Computed values

When Pb$_2$Hg$_2$S$_3$Se (space group P3m1, no. 156) is calculated with DFT-PBEsol, the conventional cell volume is 243.9 Å³ and the number of formula units Z is 1. When HfSn$_2$O$_6$ (space group P$\bar{3}$1m, no. 162) is calculated with DFT-PBEsol, the conventional cell volume (Z = 1) is 108.9 Å³. When Ga$_5$P$_2$As$_2$Sb (space group R3m, no. 160) is calculated with DFT-PBEsol, the conventional cell volume (hexagonal axes) is 681.8 Å³ and the number of atoms in the cell is 30. We ran LAK on cubic VN and found that its conventional cell volume (Z = 4) is 71.01 Å³. When Ti$_2$N (space group R$\bar{3}$m, no. 166) is calculated with PET-OMAD-S (machine-learned potential), the conventional cell volume (hexagonal axes) is 109.1 Å³, the number of atoms in the cell is 9 and the volume per atom is 12.12 Å³. When C7H6N2 (space group P21) is calculated with rVV10, the conventional cell volume is 279.2 Å³, the number of formula units Z is 2 and the volume per atom is 9.308 Å³. We ran DFT-PBEsol on FePb$_2$TaO$_6$ (space group Fm$\bar{3}$m, no. 225) and found that its conventional cell volume is 507.7 Å³ and its number of formula units Z is 4. We ran PET-MAD-S 1.6 (machine-learned potential) on ZrV$_4$Hf (space group F$\bar{4}$3m, no. 216) and found that its conventional cell volume is 397.2 Å³ and its number of formula units Z is 4. When Sc$_6$Bi$_5$Te (space group C2/m, no. 12) is calculated with r2SCAN+rVV10, the conventional cell volume is 635.8 Å³ and the number of atoms in the cell is 24. When CsPbI3 (space group Cmcm) is calculated with PET-OMat-S (machine-learned potential), the conventional cell volume is 977.5 Å³ and the number of formula units Z is 4. We ran OFR2 on AuCd-type NbPt and found that its conventional cell volume (Z = 2) is 63.93 Å³ and its volume per atom is 15.98 Å³. When CsKSiF2Br2Cl2 (space group F222) is calculated with hybrid DFT (HSE06), the conventional cell volume is 1048 Å³ and the number of formula units Z is 4. When TaW$_4$Ti (space group Cmm2, no. 35) is calculated with vdW-DF2, the conventional cell volume (12 atoms) is 209.5 Å³. When VAl$_4$ (space group I4/m, no. 87) is calculated with DFT-PBEsol, the conventional cell volume is 149.1 Å³ and the number of atoms in the cell is 10. We ran hybrid DFT (HSE06) on Sr$_{12}$Ta$_7$ReO$_{32}$ (space group P1, no. 1) and found that its conventional cell volume (52 atoms) is 794.6 Å³. When MgCu2HfTe4 (space group I-4) is calculated with DFT-PBE, the conventional cell volume is 487.5 Å³ and the number of formula units Z is 2.